Within r2SCAN, cubic NbCdBa$_2$O$_6$ (Fm$\bar{3}$m, cubic) is found to have a current spin polarisation (positive for majority spin) of -96 %, a smallest unscreened plasma frequency for any polarisation direction of 2.49 eV, a maximum plasma frequency over all directions of 2.49 eV, a ρλ of 31.3 10⁻¹⁶ Ω m², a ρλ along the best axis of 31.3 10⁻¹⁶ Ω m² and a worst-axis ρλ product of 31.3 10⁻¹⁶ Ω m².